DFT results

We ran r²SCAN+U on KCu7CdO2(SeO3)2Cl9 (P63/mmc) and found that its unit-cell volume is 1044 Å³ and its number of formula units Z is 2.

We ran r²SCAN on cubic Mn$_2$RuRh (Fm$\bar{3}$m) and found that its unit cell volume is 218.1 Å³ and its number of atoms in the cell is 16.

When trigonal Sr$_2$CdO$_3$ (P$\bar{3}$m1) is calculated with GGA-PBEsol, the cell volume V is 91.76 Å³, the number of atoms in the cell is 6 and the volume per atom is 15.29 Å³.

When SiSe2 (P21/c) is calculated with r²SCAN+D4, the cell volume is 323.0 Å³ and the number of formula units Z is 4.

When orthorhombic ordered Zn$_{0.25}$Hg$_{0.75}$S$_{0.75}$Te$_{0.25}$ (Pmn2$_1$) is calculated with HSEsol, the unit-cell volume (16 atoms) is 407.1 Å³.

When orthorhombic ordered Mg$_{0.25}$Cd$_{0.75}$O (Pmn2$_1$) is calculated with HSE, the cell volume (16 atoms) is 240.8 Å³ and the volume per atom is 15.05 Å³.

We ran r²SCAN-L on cubic HfFeRhIn (F$\bar{4}$3m) and found that its conventional cell volume is 254.8 Å³ and its number of atoms in the cell is 16.

We ran r²SCAN on monoclinic Y$_3$O$_4$F (Cc) and found that its volume of the conventional unit cell is 464.3 Å³ and its number of atoms in the cell is 32.

We ran LDA on hexagonal PbZnTe$_2$ (P6$_3$mc) and found that its unit-cell volume is 255.0 Å³ and its number of atoms in the cell is 8.

When hexagonal NbCu$_2$Al (P6$_3$/mmc) is calculated with PET-OMat-S (machine-learned potential), the conventional cell volume is 116.0 Å³ and the number of formula units Z is 2.

When hexagonal Sc$_3$Tc (P6$_3$/mmc) is calculated with r²SCAN+rVV10, the cell volume is 158.2 Å³ and the number of atoms in the cell is 8.

When monoclinic Hf$_2$GeSiO$_8$ (C2/m) is calculated with vdW-DF-C09, the unit-cell volume is 256.2 Å³ and the number of formula units Z is 2.

We ran SevenNet-l3i5 (machine-learned potential) on Nb2TiVS5O3 (Cm) and found that its volume of the conventional unit cell (Z = 2) is 427.9 Å³ and its volume per atom is 17.83 Å³.

We ran r²SCAN on CoNi (Pm-3m) and found that its unit cell volume (Z = 1) is 21.94 Å³.

When MgW4AlC2 (P-6m2) is calculated with vdW-DF-C09, the volume of the unit cell (Z = 1) is 109.2 Å³.

When tetragonal PtAuAgZn (P4mm) is calculated with HSE03+SOC, the cell volume (4 atoms) is 63.70 Å³.